r2SCAN predicts that the (101) face of dicalcium nitride hydride in No. 62 has an adsorption energy of whole CH4 in r2SCAN of -0.16 eV.